With HSEsol, we obtain for hexagonal LuMnO₃ (P6₃cm, #185) a unit cell volume of 348.9 Å³ and a number of atoms in the cell of 30.
With r2SCAN meta-GGA, we obtain for L12 Pt3Fe (Pm-3m) (remark: not the ground state) a cell volume (Z = 1) of 58.93 Å³ and a volume per atom of 14.73 Å³.
Calculations on orthorhombic Pd₃O₄ (Cmmm, #65) with DFT (PBEsol) yield a volume of the conventional unit cell (Z = 2) of 171.3 Å³.
With r2SCAN+rVV10, we obtain for orthorhombic WMo₃S₈ (Pmm2, #25) a unit-cell volume (12 atoms) of 217.1 Å³ and a volume per atom of 18.09 Å³.
With PET-MAD-S 1.6 (machine-learned potential), we obtain for beta-Nb₂C a unit-cell volume (Z = 3) of 127.1 Å³ and a volume per atom of 14.12 Å³.
Calculations on IrRhZnGa (F-43m) with HSE06 hybrid DFT yield a unit cell volume of 216.5 Å³ and a number of atoms in the cell of 16.
With r2SCAN meta-GGA, we obtain for KGaSiO4 (P63) a unit cell volume (14 atoms) of 207.9 Å³.
Calculations on trigonal Ga₃B₃N₅P (P3m1, #156) with rev-vdW-DF2 yield a unit-cell volume (12 atoms) of 118.6 Å³ and a volume per atom of 9.887 Å³.
With HISS, we obtain for tetragonal Rh₅PtAu₂Zn₄ (I4/mmm, #139) a unit cell volume of 340.1 Å³ and a number of formula units Z of 2.
Calculations on monoclinic HfTa₃C₄ (C2/m, #12) with PET-OMat-S (machine-learned potential) yield a unit cell volume of 184.1 Å³ and a number of formula units Z of 2.
With DFT (PBE), we obtain for Fe (Fm-3m) (remark: doubtful) a volume of the conventional unit cell (4 atoms) of 40.92 Å³.
Calculations on cubic Al₂Mo (Fm-3m, #225) with DFT-LDA yield a unit cell volume of 211.2 Å³, a number of atoms in the cell of 12 and a volume per atom of 17.60 Å³.
With DFT (PBE), we obtain for monoclinic Cs₄TlF₅ (C2/m, #12) a conventional cell volume of 548.8 Å³ and a number of atoms in the cell of 20.
With MACE-MPA-0 (machine-learned potential), we obtain for BaSrZr2O6 (Amm2) a volume of the conventional unit cell of 302.5 Å³ and a number of formula units Z of 2.
Calculations on tetragonal CuAgGaBO₄ (I-4, #82) with r2SCAN meta-GGA yield a conventional cell volume of 167.3 Å³ and a number of formula units Z of 2.
Calculations on monoclinic CsAlF₄·2H₂O (C2/c, #15) with r2SCAN meta-GGA yield a volume of the unit cell (Z = 4) of 563.5 Å³.
With r2SCAN meta-GGA, we obtain for monoclinic Cu₂HgGeS₃Se (Cm, #8) a volume of the unit cell of 330.8 Å³, a number of atoms in the cell of 16 and a volume per atom of 20.68 Å³.
Calculations on monoclinic Au₆Zn₃Ga (P2₁/m, #11) with r2SCAN meta-GGA yield a unit cell volume (20 atoms) of 333.4 Å³ and a volume per atom of 16.67 Å³.
Calculations on trigonal Ta₃CN₂ (P-3m1, #164) with DFT (PBEsol) yield a cell volume of 131.1 Å³ and a number of atoms in the cell of 12.
Calculations on triclinic Li₄WO₅ (P-1, #2) with r2SCAN meta-GGA yield a unit-cell volume (20 atoms) of 177.0 Å³.
With r2SCAN meta-GGA, we obtain for fcc Pt a cell volume of 61.30 Å³ and a number of atoms in the cell of 4.
Calculations on hexagonal IrCo₃ (P-6m2, #187) with DFT (PBEsol) yield a unit cell volume (4 atoms) of 46.42 Å³.
With HISS, we obtain for monoclinic PbGe₂Si₅ (Cm, #8) a unit-cell volume (16 atoms) of 358.2 Å³.
With r2SCAN+rVV10, we obtain for Ba(IO3)2 (Fdd2) a unit cell volume of 1333 Å³, a number of formula units Z of 8 and a volume per atom of 18.52 Å³.
With rev-vdW-DF2, we obtain for ScAgSe2 (P-3m1) a unit cell volume of 87.09 Å³ and a number of formula units Z of 1.
With r2SCAN+rVV10, we obtain for rhombohedral Nb₃VSe₈ (R-3m, #166) a unit cell volume (hexagonal axes, Z = 3) of 807.5 Å³ and a volume per atom of 22.43 Å³.
With PET-OMat-S (machine-learned potential), we obtain for La2Mo2C3 (C2/m) a volume of the conventional unit cell (Z = 2) of 232.4 Å³.
With PET-OMat-S (machine-learned potential), we obtain for orthorhombic Hf₂Ru₂SiGe₃ (Amm2, #38) a volume of the unit cell (16 atoms) of 260.6 Å³.
With PBE+U, we obtain for monoclinic K₄NiV₂O₆ (C2/m, #12) a unit cell volume of 489.6 Å³ and a number of atoms in the cell of 26.
Calculations on orthorhombic MgGa₂O₄ (Cmcm, #63) with PBE0-1/3 yield a unit-cell volume (Z = 4) of 258.8 Å³ and a volume per atom of 9.242 Å³.
Calculations on WO3 (P6) with r2SCAN+U yield a unit-cell volume (Z = 12) of 679.2 Å³.
Calculations on rhombohedral Tl₂O (R-3m, #166) with BLYP (remark: it relaxed far from the starting structure) yield a cell volume (hexagonal axes) of 888.8 Å³ and a number of atoms in the cell of 18.